| crystal | space group | case | method | calculated band gap [eV] | measured |
|---|---|---|---|---|---|
| Mg2ZnF6 | Pnnm | - | r2SCAN | 6.1 | - |
| orthorhombic AlNb2Mo3 | Cmmm | - | r²SCAN+SOC | 0.0 | - |
| kamchatkite (KCu3O(SO4)2Cl) | Pnma | - | HSE06 | 3.6 | - |
| rhombohedral Cs4BaF6 | R-3c | - | HSE06 | 7.5 | - |
| SrMgHfPt2 | I-4m2 | (100) surface, 6.5 Å film | TM | 0.0 | - |
| orthorhombic RbAuSe | Cmcm | - | r2SCAN | 2.1 | - |
| hexagonal VRh3(0001) surface | P63/mmc | 12.8 Å thin film | HSE12 | 0.0 | - |
| TlAg(SeO4)2 | C2/m | - | HSE06 | 2.0 | - |
| monoclinic SbTe2 | C2/m | - | HSE06 | 0.6 | - |
| monoclinic Ba3YPtRuO9 | C2/m | - | HSE06 | 1.7 | - |
| triclinic K2TlCu2Cl6 | P-1 | - | HSE06 | 0.0 | - |
| tetragonal SrCu2BS4 | I-42m | - | HSE06 | 0.0 | - |
| Pt3In2S2 | R-3m | on the lattice of Rh3In2S2 | PBEsol | 0.0 | - |
| tetragonal La5Rh2Ge | I4/mcm | - | r2SCAN | 0.0 | - |
| tetragonal Zn5STe4 | I-4m2 | - | HSE06 | 2.1 | - |
| orthorhombic LaIr2Al3 | Cmcm | - | r2SCAN | 0.0 | - |
| tetragonal Tl-2234 (Tl2Ba2Ca3Cu4O12) | I4/mmm | - | r2SCAN | 0.0 | - |
| monoclinic RbSe2IO8 | C2/m | - | r2SCAN | 2.6 | - |
| rhombohedral Cd4ZnSTe4 | R3m | - | r²SCAN+SOC | 0.5 | - |
| trigonal SrAlOsO6 | P312 | - | HSE06 | 1.5 | - |
| orthorhombic calcium orthostannate (Ca2SnO4) | Pbam | - | HSE06 | 4.5 | band gap 5.05 eV |
| cubic ScPd2Sb | Fm-3m | - | HSE06 | 0.0 | - |
| monoclinic hafnium tritelluride (HfTe3) | P21/m | - | HSE06+D3(BJ) | 0.0 | - |
| rhombohedral CsBiBe2Br8 | R-3 | - | HSE06 | 3.7 | - |